Simulation summary

When LaFe$_{2}$Ge$_{2}$ (I4/mmm) is calculated with PBEsol, the unit cell volume is 166.7 Å³ and the number of formula units Z is 2. When antifluorite Na$_{2}$Te is calculated with r²SCAN, the cell volume V (Z = 4) is 383.5 Å³. We ran r²SCAN on Ho2AlSi2 (Immm) and found that its unit cell volume is 198.9 Å³ and its number of formula units Z is 2. When CaGaGe (P3m1) is calculated with rev-vdW-DF2, the unit cell volume (3 atoms) is 67.29 Å³. We ran r²SCAN on CuAl (P6/mmm) and found that its unit cell volume is 89.29 Å³, its number of atoms in the cell is 6 and its volume per atom is 14.88 Å³. When MgAu$_{8}$Al$_{2}$ (C2/m) is calculated with EAM (force field), the unit-cell volume is 378.4 Å³ and the number of formula units Z is 2. When Ni$_{6}$In$_{2}$N (Fm$\bar{3}$m) is calculated with AM05, the cell volume (36 atoms) is 420.8 Å³ and the volume per atom is 11.69 Å³. When Sr$_{2}$NiMoSe$_{6}$ (Fm$\bar{3}$m) is calculated with PBEsol, the unit cell volume (Z = 4) is 925.2 Å³. When Cd$_{7}$Se$_{3}$Te$_{4}$ (R3m) is calculated with PBEsol, the cell volume V (hexagonal axes, Z = 3) is 1326 Å³. We ran PBE on Tl$_{2}$ZnI$_{4}$ (P2$_{1}$) and found that its conventional cell volume is 606.8 Å³ and its number of atoms in the cell is 14. We ran r²SCAN on BeGeO3 (Cmcm) and found that its volume of the conventional unit cell (Z = 4) is 176.4 Å³ and its volume per atom is 8.820 Å³. When Mn3SiN4 (P21) is calculated with r²SCAN, the cell volume (16 atoms) is 167.8 Å³. When ThTe (P6$_{3}$/mmc) is calculated with r²SCAN, the volume of the unit cell (Z = 2) is 126.6 Å³. When MoReS$_{4}$ (C2/m) is calculated with PBE+D3(BJ), the unit-cell volume (24 atoms) is 408.4 Å³ and the volume per atom is 17.02 Å³. When α-SeO$_{2}$ is calculated with r²SCAN, the volume of the conventional unit cell (24 atoms) is 364.1 Å³. When altaite (PbTe) is calculated with PBE, the unit cell volume is 282.3 Å³, the number of atoms in the cell is 8 and the volume per atom is 35.28 Å³. When K$_{2}$CuNbSe$_{4}$ (Fddd) is calculated with r²SCAN+rVV10, the unit cell volume is 1818 Å³ and the number of atoms in the cell is 64. When kesterite Cu$_{2}$ZnSnSe$_{4}$ is calculated with PBEsol, the volume of the unit cell is 362.1 Å³ and the number of atoms in the cell is 16. We ran HSE06 on LaRuAuGa$_{2}$ (P4/nmm) and found that its cell volume (Z = 2) is 200.4 Å³ and its volume per atom is 20.04 Å³. When wurtzite GaAs is calculated with PBEsol, the volume of the conventional unit cell (Z = 2) is 90.64 Å³ and the volume per atom is 22.66 Å³. We ran PBEsol on NiS$_{2}$ (Pnnm) and found that its unit cell volume is 86.38 Å³ and its number of formula units Z is 2. We ran r²SCAN on Mg$_{2}$Pd$_{5}$Sn (Pbam) and found that its unit cell volume (16 atoms) is 253.0 Å³. We ran r²SCAN on Mg3Au4Zn4 (Immm) and found that its unit cell volume (22 atoms) is 388.1 Å³ and its volume per atom is 17.64 Å³. When La$_{2}$Pt$_{5}$Ge (Cm) is calculated with r²SCAN, the unit-cell volume (16 atoms) is 339.4 Å³. We ran rev-vdW-DF2 on CaBeAsI (P-3m1) and found that its unit cell volume is 196.4 Å³, its number of atoms in the cell is 8 and its volume per atom is 24.55 Å³. We ran r²SCAN+rVV10 on BiNbO$_{4}$ (I4$_{1}$/a) and found that its cell volume is 317.3 Å³, its number of atoms in the cell is 24 and its volume per atom is 13.22 Å³. We ran r²SCAN on GdCuMnGe$_{2}$ (I$\bar{4}$m2) and found that its cell volume is 176.3 Å³ and its number of formula units Z is 2. When La3AlGa2O9 (P-3m1) is calculated with SevenNet-l3i5 (machine-learned potential), the unit cell volume is 175.0 Å³ and the number of atoms in the cell is 15. We ran RPBE on PbF2 (Fm-3m) and found that its unit-cell volume (12 atoms) is 226.9 Å³. When Co$_{3}$Ag$_{3}$Sn$_{2}$ (R3m) is calculated with LDA (remark: doubtful), the cell volume V (hexagonal axes, 24 atoms) is 358.4 Å³. When MoCrP$_{2}$ (Imm2) is calculated with r²SCAN, the volume of the unit cell (Z = 2) is 110.2 Å³. When Dy$_{3}$Se$_{4}$ (I$\bar{4}$3d) is calculated with r²SCAN, the cell volume V (Z = 4) is 648.2 Å³ and the volume per atom is 23.15 Å³.